DFT results

1. Ti₃In₂ intermetallic in P4/m, no. 83: r2SCAN meta-GGA unit cell volume (10 atoms) 188.6 Å³
2. cubic perovskite O₃SiSr: r2SCAN meta-GGA unit cell volume 49.12 Å³, number of formula units Z 1
3. VNbO2Se2 in Cmmm: DFT (PBEsol) unit cell volume (12 atoms) 183.3 Å³, volume per atom 15.27 Å³
4. C₃InNSi₃ in Pm, no. 6: r2SCAN meta-GGA unit cell volume (Z = 1) 90.80 Å³